{"formula": "IrAu3", "sg": "I4/mmm, #139", "xc": "r²SCAN", "volume of the conventional unit cell [Å³]": 132.9, "number of atoms in the cell": 8}
{"formula": "AgFeO3", "sg": "P4/mbm, #127", "xc": "r²SCAN", "unit cell volume [Å³]": 102.9, "number of formula units Z": 2}
{"formula": "La2Be2SiO7", "sg": "P21, #4", "xc": "r²SCAN", "unit cell volume (24 atoms) [Å³]": 288.0}
{"formula": "HfSSe", "sg": "P-3m1", "xc": "PET-MAD-S 1.6+D3(BJ) (machine-learned potential)", "unit-cell volume [Å³]": 142.4, "number of formula units Z": 2}
{"formula": "VPt3", "sg": "Pm-3m", "xc": "LAK", "volume of the unit cell [Å³]": 61.68, "number of atoms in the cell": 4, "volume per atom [Å³]": 15.42}
{"formula": "Ga6PN5", "sg": "P31m, #157", "xc": "MACE-MPA-0 (machine-learned potential)", "cell volume V [Å³]": 155.7, "number of atoms in the cell": 12, "volume per atom [Å³]": 12.97}
{"formula": "KAuH2", "sg": "Immm, #71", "xc": "r²SCAN", "volume of the conventional unit cell [Å³]": 301.1, "number of atoms in the cell": 16}
{"formula": "Mg4AgPt3Sb4", "sg": "P-43m", "xc": "LAK", "conventional cell volume [Å³]": 263.7, "number of formula units Z": 1}
{"formula": "TaOsIrSi", "sg": "C2/m, #12", "xc": "r²SCAN", "cell volume V (16 atoms) [Å³]": 234.9}
{"formula": "NdSn4As5", "sg": "R-3m", "xc": "r²SCAN", "unit-cell volume (hexagonal axes) [Å³]": 745.2, "number of formula units Z": 3}
{"formula": "GeZn2O3", "sg": "P3m1", "xc": "MACE-MPA-0 (machine-learned potential)", "unit-cell volume [Å³]": 167.6, "number of atoms in the cell": 12}
{"formula": "TaNbMoP3", "sg": "Cm, #8", "xc": "r²SCAN", "unit cell volume [Å³]": 184.7, "number of atoms in the cell": 12, "volume per atom [Å³]": 15.40}
{"formula": "Tl4CeU3S12", "sg": "Im-3m, #229", "xc": "r2SCAN+rVV10", "unit-cell volume (40 atoms) [Å³]": 1111}
{"formula": "InBAsBi", "sg": "R3m, #160", "xc": "r2SCAN+D3(BJ)", "cell volume (hexagonal axes, 12 atoms) [Å³]": 293.7}
{"formula": "Hf3VN", "sg": "Pm-3m, #221", "xc": "r²SCAN", "volume of the conventional unit cell [Å³]": 84.17, "number of formula units Z": 1, "volume per atom [Å³]": 16.83}
{"formula": "SrCaAu2Sn2", "sg": "P-3m1", "xc": "HSE06", "volume of the conventional unit cell (6 atoms) [Å³]": 153.6}
{"formula": "Li6CdO4", "sg": "P42/nmc, #137", "xc": "PBEsol+U", "volume of the unit cell (22 atoms) [Å³]": 220.3}
{"formula": "Tl3YS3", "sg": "P21/m, #11", "xc": "HSE06", "unit cell volume (Z = 2) [Å³]": 424.1}
{"formula": "Ba2SrWO6", "sg": "I4/m, #87", "xc": "HSE06", "volume of the conventional unit cell [Å³]": 314.6, "number of atoms in the cell": 20}
{"formula": "ilmenite NiTiO3", "sg": "R-3", "xc": "SevenNet-l3i5 (machine-learned potential)", "unit cell volume (hexagonal axes) [Å³]": 311.6, "number of atoms in the cell": 30}
{"formula": "LaScSi2O7", "sg": "C2", "xc": "PBE", "cell volume V [Å³]": 288.9, "number of formula units Z": 2}
{"formula": "Ta3C2", "sg": "R-3m, #166", "xc": "PBE", "cell volume (hexagonal axes) [Å³]": 386.4, "number of atoms in the cell": 30}
{"formula": "Pb5Ge4Si7", "sg": "Pm, #6", "xc": "PET-MAD-S 1.6 (machine-learned potential)", "volume of the unit cell (Z = 1) [Å³]": 421.5, "volume per atom [Å³]": 26.34}
{"formula": "RbNaSe", "sg": "P63/mmc, #194", "xc": "r2SCAN+rVV10", "cell volume V (Z = 2) [Å³]": 184.5, "volume per atom [Å³]": 30.75}